Calculations on CaNiBN (P4/nmm, #129) with r²SCAN yield a bulk modulus of 139 GPa.
With r²SCAN, we obtain for Ta8MoN15 (C2/m) a bulk modulus of 251 GPa.
Calculations on K2ZrPoO6 (Fm-3m, #225) with PET-MAD-S 1.6 (machine-learned potential) yield a bulk modulus of 151 GPa.
With r²SCAN, we obtain for Y2Ir3Si (R-3m, #166) a bulk modulus of 188 GPa.
Calculations on Y3MgRuIr2Zn2 (Amm2, #38) with r²SCAN yield a bulk modulus of 109 GPa.
With r2SCAN+rVV10, we obtain for ordered MgSiAs1.5P0.5 (C2, #5) a bulk modulus of 70 GPa.
With r²SCAN, we obtain for TaW (Cmme, #67) a bulk modulus of 253 GPa.
With PBEsol, we obtain for L10 NiPd (P4/mmm, #123) a bulk modulus of 211 GPa.
With r2SCAN+rVV10, we obtain for MgPd2Pt5 (I4/mmm, #139) a bulk modulus of 228 GPa.
Calculations on SnP2N4 (Pna2_1, #33) with r2SCAN+rVV10 yield a bulk modulus of 103 GPa.
With PBEsol, we obtain for LiGeB6 (Cmce, #64) a bulk modulus of 160 GPa.
With PBEsol, we obtain for ordered Hf0.5Ti0.5F3 (Fm-3m, #225) (remark: doubtful: the cell is unstable against strain in DFT) a bulk modulus of 87 GPa.